Computed values

When LuCo2Ge2 (I4/mmm) is calculated with DFT (r2SCAN), the plasma frequency is 3.23 eV, the rms Fermi velocity is 4.24 ×10⁵ m/s and the resistivity times mean free path is 21.0 ×10⁻¹⁶ Ω m².

We ran DFT (r2SCAN) on Sc3PdGa3 (No. 12) and found that its plasma frequency is 2.80 eV, its rms Fermi velocity is 3.48 ×10⁵ m/s, its resistivity times mean free path is 23.5 ×10⁻¹⁶ Ω m², its lowest plasma frequency is 1.76 eV, its highest plasma frequency is 3.83 eV and its resistivity times mean free path along best axis is 13.5 ×10⁻¹⁶ Ω m².

When Cr2IrB2 (Pnnm) is calculated with DFT (r2SCAN), the plasma frequency is 2.26 eV, the rms Fermi velocity is 2.07 ×10⁵ m/s, the resistivity times mean free path is 24.3 ×10⁻¹⁶ Ω m², the lowest plasma frequency is 1.42 eV, the highest plasma frequency is 3.33 eV and the resistivity times mean free path along best axis is 14.3 ×10⁻¹⁶ Ω m².

We ran DFT (r2SCAN) on Ca2Ag2Au (No. 12) and found that its plasma frequency is 3.81 eV, its rms Fermi velocity is 5.82 ×10⁵ m/s, its resistivity times mean free path is 21.4 ×10⁻¹⁶ Ω m², its lowest plasma frequency is 3.67 eV, its highest plasma frequency is 3.91 eV and its resistivity times mean free path along best axis is 19.6 ×10⁻¹⁶ Ω m².

We ran r²SCAN+rVV10 on KBr2Cl6 (C2/c) and found that its plasma frequency is 0.98 eV, its rms Fermi velocity is 1.52 ×10⁵ m/s, its resistivity times mean free path is 86.1 ×10⁻¹⁶ Ω m², its lowest plasma frequency is 0.73 eV, its highest plasma frequency is 1.09 eV and its resistivity times mean free path along best axis is 72.2 ×10⁻¹⁶ Ω m².

We ran DFT (r2SCAN) on Mn2CoB2 (No. 65) and found that its plasma frequency is 4.52 eV, its rms Fermi velocity is 4.61 ×10⁵ m/s, its resistivity times mean free path is 11.8 ×10⁻¹⁶ Ω m², its lowest plasma frequency is 4.23 eV, its highest plasma frequency is 4.87 eV and its resistivity times mean free path along best axis is 10.5 ×10⁻¹⁶ Ω m².

When Mg5Rh2Au (No. 55) is calculated with DFT (r2SCAN), the plasma frequency is 4.09 eV, the rms Fermi velocity is 4.80 ×10⁵ m/s, the resistivity times mean free path is 15.1 ×10⁻¹⁶ Ω m², the lowest plasma frequency is 3.89 eV, the highest plasma frequency is 4.26 eV and the resistivity times mean free path along best axis is 14.4 ×10⁻¹⁶ Ω m².

When CaLaIrGa (No. 38) is calculated with DFT (r2SCAN), the plasma frequency is 3.15 eV, the rms Fermi velocity is 3.97 ×10⁵ m/s, the resistivity times mean free path is 20.9 ×10⁻¹⁶ Ω m², the lowest plasma frequency is 2.98 eV, the highest plasma frequency is 3.34 eV and the resistivity times mean free path along best axis is 19.1 ×10⁻¹⁶ Ω m².

When RuIr6Ga (No. 123) is calculated with DFT (r2SCAN), the plasma frequency is 5.40 eV, the rms Fermi velocity is 5.39 ×10⁵ m/s, the resistivity times mean free path is 9.70 ×10⁻¹⁶ Ω m², the lowest plasma frequency is 3.94 eV, the highest plasma frequency is 5.99 eV and the resistivity times mean free path along best axis is 8.02 ×10⁻¹⁶ Ω m².

We ran DFT (r2SCAN) on SnNbS2 (No. 187) and found that its plasma frequency is 3.90 eV, its rms Fermi velocity is 7.10 ×10⁵ m/s, its resistivity times mean free path is 26.9 ×10⁻¹⁶ Ω m², its lowest plasma frequency is 1.95 eV, its highest plasma frequency is 4.57 eV and its resistivity times mean free path along best axis is 20.5 ×10⁻¹⁶ Ω m².

We ran r²SCAN+U on Li4Ni3Cr3Te2O16 (No. 8) and found that its plasma frequency is 0.96 eV, its rms Fermi velocity is 1.55 ×10⁵ m/s, its resistivity times mean free path is 88.4 ×10⁻¹⁶ Ω m², its lowest plasma frequency is 0.03 eV, its highest plasma frequency is 1.24 eV and its resistivity times mean free path along best axis is 53.9 ×10⁻¹⁶ Ω m².

When SrLa4Se5 (No. 139) is calculated with r²SCAN+rVV10, the plasma frequency is 4.30 eV, the rms Fermi velocity is 6.30 ×10⁵ m/s, the resistivity times mean free path is 17.7 ×10⁻¹⁶ Ω m², the lowest plasma frequency is 3.23 eV, the highest plasma frequency is 4.75 eV and the resistivity times mean free path along best axis is 14.7 ×10⁻¹⁶ Ω m².